Formula	Space group	System	Theory	Remark	Result
CaCr2O7	P21	-	DD-r2SCANH	-	calculated band gap 6.35 eV
Hf2FeCu3Al2	P3m1	-	r²SCAN	-	mean Bader charge (Hf) 1.55 e; mean Bader charge (Fe) -1.44 e; mean Bader charge (Cu) -1.43 e; mean Bader charge (Al) 1.31 e
CaCuOS	P4/nmm	-	r²SCAN	-	density 3.438 g/cm³; mean distance to the nearest neighbour 2.245 Å; lattice constant a 3.697 Å; lattice constant c 10.72 Å; mean distance from the S site to its 5 nearest neighbours 2.569 Å
indium gallium zinc oxide	P2/m	Mg-vacancy pair (Mg_{Zn}–V_{In}), modeled as an ordered alloy	HSE06	Mg_Zn–v_In(-3) can rearrange into a lower defect; Mg_Zn–v_In can rearrange into a lower defect; shallow levels aren't counted	lowest stable charge -3 e
C16H22N10O10	P-1	-	r2SCAN+rVV10	-	gap slope with pressure -37.0 meV/GPa; calculated gap slope with log volume 0.48 eV; calculated least direct gap slope with log volume 0.20 eV; hydrostatic bulk modulus 12.9 GPa
RbBiMnI6 (rubidium bismuth manganese iodide)	P312	-	HSE06	-	calculated band gap 3.45 eV
CsBiHgTe3 (cesium bismuth mercury telluride)	Cmcm	-	r2SCAN+rVV10	-	formation energy -0.58 eV per atom
Ba3Ga2 intermetallic	C2/c	-	r²SCAN	-	resistivity times mean free path along worst axis 73.6 ×10⁻¹⁶ Ω m²
Np2O2Cl4F	C2/m	-	r2SCAN+U	-	formation energy -2.68 eV per atom
AuInAs2 (gold indium arsenide)	C2/m	-	HSE06	-	calculated band gap with spin-orbit coupling 0.00 eV
RbCaBr3	Pnma	-	r2SCAN+rVV10	-	elastic constant (C44) 9.0 GPa; elastic constant (C55) 13.7 GPa; elastic constant (C66) 11.5 GPa
Y2FeGa3 intermetallic	P63/mmc	-	r²SCAN	-	field gradient Vzz (Y) 5.08 ×10²¹ V/m²; field gradient's asymmetry (Y) 0.07; field gradient Vzz (Fe) -2.86 ×10²¹ V/m²; field gradient's asymmetry (Fe) 0.02; field gradient Vzz (Ga) -7.96 ×10²¹ V/m²; field gradient's asymmetry (Ga) 0.54
K6PuO6 (potassium plutonium oxide)	R-3	-	r²SCAN	-	elastic constant (C15) -5.4 GPa
MnPd3Al4	P4/mmm	-	r²SCAN	-	states at the Fermi level per eV per atom of its element (Mn 3d) 0.67; states at the Fermi level per eV per atom of its element (Pd 4d) 0.19; states at the Fermi level per eV per atom of its element (Al 3p) 0.26
Li4P2S6	P-3m1	O on S's site, site 6i at 0.11 0.89 0.74	r2SCAN with HSE06 band edges	further charges may be stable	transition level above valence band (+1/0) 0.17 eV; transition level below conduction band (+1/0) 3.55 eV
MgV2S6 (magnesium vanadium sulfide)	C2/m	-	PBEsol	doubtful	static dielectric constant 18.4
C14H9Cl2NO5	P-1	-	r2SCAN+rVV10	-	energy above hull 394 meV/atom; cohesive energy 5.06 eV/atom; density 1.66 g/cm³
KNb6Te8 (potassium niobium telluride)	P-3	-	r2SCAN+DMFT at 600 K with a fixed double counting, paramagnetic	-	paramagnet's gap by DMFT 0.0 eV; mass enhancement by DMFT 1.10; electronic heat capacity coefficient γ by DMFT, per formula unit 6.8 mJ/(mol K²); largest instantaneous local moment along one axis by DMFT 1.68 μB; paramagnet's largest lasting local moment along one axis by DMFT 0.03 μB
InAlO3 (indium aluminum oxide)	P63/mmc	H interstitial defect (H_{i})	r2SCAN with HSE06 band edges	-	transition level above valence band (+1/-1) 3.71 eV; transition level below conduction band (+1/-1) 0.34 eV
NaHF2	Pnnm	-	r²SCAN	-	mean electron effective mass 0.60 electron masses
MgO(100)/PbTe(100) junction	-	-	r2SCAN+rVV10	-	work of separation 0.406 J/m²; shortest distance across 3.27 Å; interface dipole -0.431 eV
Y2IrGa8	P4/mmm	-	r²SCAN	-	absorption of a small sphere in water (400 to 700 nm) 13 μm²/μm³; absorption of a small sphere in water (700 to 1350 nm) 4.1 μm²/μm³
ordered Sc0.25Ga0.75N	Cm	-	r²SCAN	-	shear modulus 79.8 GPa; Young's modulus 208 GPa; Poisson ratio 0.30; density 5.31 g/cm³; hydrostatic bulk modulus 178 GPa; universal anisotropy index 0.08
PrCo2Al8	Pbam	-	r²SCAN	-	states at the Fermi level 0.36 per eV per atom